Computed values

chalcopyrite cadmium germanium arsenide by PBE+D3(BJ) → cell volume 403.3 Å³, number of atoms in the cell 16, volume per atom 25.20 Å³
La6Bi3PS2 (C2/m) by PBEsol → cell volume 718.9 Å³, number of atoms in the cell 24